DFT results

## V4O7 [P-1]
r²SCAN+U results
theoretical Kane energy EP of the lowest direct interband transition: 0.00 eV
theoretical optical absorption edge minus bandgap: 0.21 eV
optical birefringence at 589 nm: 0.507
RI at 589 nm: 2.07

## Ca5Ge2As6 [Pbam]
r²SCAN results
E above hull: 26 meV atom⁻¹
atomisation energy per atom: 3.74 eV per atom
volumetric mass density: 4.17 g/cm³